Calculated properties

| Compound | Symmetry | Functional | Remark | K/G | Longitudinal sound velocity [km/s] | Transverse speed of sound [km/s] | Mean sound velocity v_m [km/s] | Debye temperature [K] | Minimum lattice thermal conductivity κ_min [W/mK] |
|---|---|---|---|---|---|---|---|---|---|
| Ti4AgBi | Cmmm | DFT-r2SCAN | metallic, and in good metals electrons carry most of the heat | 2.46 | 4.61 | 2.37 | 2.65 | 298 | 0.74 |
| ordered NiSe0.5S1.5 | P-3m1 | r²SCAN+rVV10 | metallic, and in good metals electrons carry most of the heat | 1.93 | 4.53 | 2.51 | 2.79 | 329 | 0.83 |